DFT results

r2SCAN+rVV10 run on In2GeTe [I-42d], at 600 K finished: lattice thermal conductivity along the a axis = 2.3 W/m-K, κ_lat (b axis) = 2.3 W/m-K, c-axis lattice thermal conductivity = 2.1 W/m-K